Simulation summary

KBaVCl6 (P-31c, no. 163) by r²SCAN+U+rVV10 -> energy above hull 71 meV/atom, density 2.74 g/cm³
La3NpO7 (P-1, no. 2) by r²SCAN -> energy above hull 0.0 meV/atom, cohesive energy 6.97 eV/atom, density 7.13 g/cm³, formation energy with spin-orbit coupling -3.706 eV/atom
NaLiHgBr4 (Imma, no. 74) by r²SCAN+rVV10 -> energy above hull 34 meV/atom, cohesive energy 2.55 eV/atom, density 4.72 g/cm³, formation energy with spin-orbit coupling -1.205 eV/atom
YMn2AlO2(BO3)2 (Pc) by r²SCAN+U -> energy above hull 67 meV/atom, density 4.12 g/cm³
C4H20Cl4CoN2O4 (P-1) by r²SCAN+U+rVV10 -> energy above hull 79 meV/atom, density 1.78 g/cm³
U2Np3O10 (P-1, no. 2) by r²SCAN+U -> energy above hull 0.0 meV/atom, density 11.01 g/cm³
CoSb2O3I2 (P-1) by r²SCAN+U+rVV10 -> energy above hull 0.0 meV/atom, density 5.37 g/cm³, formation energy with spin-orbit coupling -1.074 eV/atom
C13H12N4O2 (P-1, no. 2) by r²SCAN+rVV10 -> energy above hull 224 meV/atom, cohesive energy 5.07 eV/atom, density 1.48 g/cm³
Li2InCrO4 (I-4m2) by r²SCAN+U -> energy above hull 64 meV/atom, density 5.16 g/cm³
Na2MnSc2S6 (C2/m, no. 12) by r²SCAN -> energy above hull 56 meV/atom, cohesive energy 4.46 eV/atom, density 2.78 g/cm³
C2H7CuNO6P2 (P2_1/c, no. 14) by r²SCAN+rVV10 -> energy above hull 134 meV/atom, cohesive energy 4.45 eV/atom, density 2.53 g/cm³
FeGeO3 (C2/c, no. 15) by r²SCAN+U -> energy above hull 39 meV/atom, density 4.74 g/cm³
CuZn3W4O16 (P2, no. 3) by r²SCAN -> energy above hull 7 meV/atom, cohesive energy 5.62 eV/atom, density 7.91 g/cm³, formation energy with spin-orbit coupling -2.039 eV/atom, cohesive energy with spin-orbit coupling 5.55 eV/atom
BaMgRu2O8 (P-3, no. 147) by r²SCAN -> energy above hull 95 meV/atom, cohesive energy 4.91 eV/atom, density 4.39 g/cm³
FeSe4O10 (Pnc2, no. 30) by r²SCAN+U -> energy above hull 98 meV/atom, density 4.18 g/cm³
Ba2PbSbAs (P2_1/m, no. 11) by r²SCAN+rVV10 -> energy above hull 70 meV/atom, cohesive energy 3.65 eV/atom, density 5.79 g/cm³, formation energy with spin-orbit coupling -0.963 eV/atom
NpPuBr5 (P2_1/m, no. 11) by r²SCAN+rVV10 -> energy above hull 4 meV/atom, cohesive energy 4.19 eV/atom, density 6.77 g/cm³, formation energy with spin-orbit coupling -1.824 eV/atom
BaHgNpBr6 (P312, no. 149) by r²SCAN+rVV10 -> energy above hull 191 meV/atom, cohesive energy 3.50 eV/atom, density 4.70 g/cm³, formation energy with spin-orbit coupling -1.624 eV/atom
Rb2KTlF6 (C2/m, no. 12) by r²SCAN -> energy above hull 0.0 meV/atom, cohesive energy 3.63 eV/atom, density 4.49 g/cm³, formation energy with spin-orbit coupling -2.646 eV/atom
K3USn2S6 (C2/m, no. 12) by r²SCAN+rVV10 -> energy above hull 4 meV/atom, cohesive energy 4.12 eV/atom, density 4.09 g/cm³, formation energy with spin-orbit coupling -1.279 eV/atom
Rb2ZnO2 (Ibam, no. 72) by r²SCAN -> energy above hull 8 meV/atom, cohesive energy 3.15 eV/atom, density 4.73 g/cm³
Y6MgSi2Se14 (P3) by r²SCAN -> energy above hull 20 meV/atom, cohesive energy 4.77 eV/atom, density 5.16 g/cm³
CsSnF5 (P4/mmm, no. 123) by r²SCAN -> energy above hull 9 meV/atom, cohesive energy 4.08 eV/atom, density 3.91 g/cm³, formation energy with spin-orbit coupling -2.884 eV/atom
KNdW2O8 (C2/m) by r²SCAN (remark: 4f levels left out) -> energy above hull 0.0 meV/atom, density 6.73 g/cm³, formation energy with spin-orbit coupling -2.732 eV/atom
KZnBr3·2H2O (P2_1/c, no. 14) by r²SCAN -> energy above hull 0.0 meV/atom, cohesive energy 3.18 eV/atom, density 3.09 g/cm³; vs experimental value: KZnBr3(H2O)2 (β, P212121): density = 3.054 g/cm³ (single crystal, X-ray density)
RbCe(CO3)2 (C2/c, no. 15) by r²SCAN+U -> energy above hull 0.0 meV/atom, density 3.88 g/cm³
Cm2Tc2O7 (Fd-3m, no. 227) by r²SCAN -> energy above hull 0.0 meV/atom, cohesive energy 6.22 eV/atom, density 9.45 g/cm³, net moment 0.00 μB per formula unit, formation energy with spin-orbit coupling -2.571 eV/atom
CsKTeF6 (P3, no. 143) by r²SCAN -> energy above hull 32 meV/atom, cohesive energy 3.64 eV/atom, density 3.81 g/cm³, formation energy with spin-orbit coupling -2.622 eV/atom
NaPa2Cl11 (Ibam, no. 72) by r²SCAN+rVV10 -> energy above hull 70 meV/atom, cohesive energy 4.20 eV/atom, density 2.99 g/cm³, formation energy with spin-orbit coupling -2.117 eV/atom
La3PoI7 (P3m1, no. 156) by r²SCAN+rVV10 -> energy above hull 91 meV/atom, cohesive energy 3.95 eV/atom, density 4.93 g/cm³, formation energy with spin-orbit coupling -1.621 eV/atom
SrSi(BO3)2 (R-3, no. 148) by r²SCAN -> energy above hull 85 meV/atom, cohesive energy 6.48 eV/atom, density 3.81 g/cm³
Sr3HgBr8 (R-3m, no. 166) by r²SCAN+rVV10 -> energy above hull 72 meV/atom, cohesive energy 3.42 eV/atom, density 4.41 g/cm³, formation energy with spin-orbit coupling -1.876 eV/atom